Simulation summary

formula, space group, system, method, surface ionization energy [eV]
BaMg2(BO3)2, "P-1, triclinic", "(010) face, O-terminated, with O and MgB beneath, from the bulk band edges", HSE06, 6.86